Computed values

compound & space group & case & method & remark & result \\
\hline
Ag₅Mn & Amm2 & - & DFT (r2SCAN) & not the ground state & formation energy 0.04 eV/atom \\
Mg16Ti7GeO32 & C2 & - & r2SCANh & - & formation energy -3.11 eV/atom \\
BaLiO₄P & P31c & - & DFT (r2SCAN) & - & bulk over shear modulus 3.37; longitudinal sound speed 5.04 km/s; transverse sound speed 2.33 km/s; mean sound speed 2.62 km/s; Debye temperature 323 K; minimum lattice thermal conductivity 0.93 W/(m K) \\
Ge₄La₂NiPt₃ & P4̄m2 & - & DFT (r2SCAN) & - & density 10.6 g/cm³ \\
Sc3BeB3S & P3m1 & spin-orbit: if heavy & DFT (r2SCAN) & - & resistivity at 300 K of a square wire 8 nm wide in r2SCAN, with any correction for spin-orbit coupling 40.1 μΩ cm \\
Ca2Ir5B4 & Fmmm & (010) surface, ending in half a plane of Ca2Ir over 2 B & DFT (r2SCAN) & - & work function 3.39 eV \\
LaNi₂ScSn₂ & P3̄m1 & P = 3 GPa & DFT (r2SCAN) & - & lowest optical phonon at the zone centre (negative if imaginary) 95.41 cm⁻¹ \\
AlMg₂N₁₂Ti₉ & P3̄m1 & - & DFT (r2SCAN) & - & width of the clear window above the lowest plasmon 0.00 eV; width of the hyperbolic range of photon energy 0.00 eV; chroma C* 25; lightness L* 49; redness a* 23; yellowness b* -10 \\